DFT (r2SCAN) predicts that V8Mn [I4/mmm, No. 139] has a net moment per formula unit of 1.10 μB.

DFT-PBE predicts that Ti6OsIr [Pm-3] has a net moment per formula unit of 0.00 μB.

r2SCAN+rVV10 gives MgSiAsP [I212121] a net moment per formula unit of 0.00 μB.

DFT (r2SCAN) predicts that Ba3AuSn33 [R3m, No. 160] has a net moment per formula unit of 0.00 μB.

r2SCAN+rVV10 predicts that LuAuSe2 [Pnnm, No. 58] has a net moment per formula unit of 0.00 μB.

DFT (r2SCAN) gives Ca3MgB8O16 [Pc] a net moment per formula unit of 0.00 μB.

DFT (r2SCAN) predicts that BaMg4Ge2 [P4_2/mnm, No. 136] has a net moment per formula unit of 0.00 μB.

PBE+U gives BaNiCrF7 [C2, No. 5] a net moment per formula unit of 0.00 μB.

DFT (r2SCAN) gives Na2LiTaS4 [I-42m, No. 121] a net moment per formula unit of 0.00 μB.

DFT (r2SCAN) gives TlCuUS3 [Cmcm, No. 63] a net moment per formula unit of 2.00 μB.

DFT (r2SCAN) gives TiTa3B8 [P6/mmm] a net moment per formula unit of 0.00 μB.

DFT (r2SCAN) gives RuRe2O6 [Pbcn, No. 60] (remark: the magnetic order is undecided) a net moment per formula unit of 0.58 μB.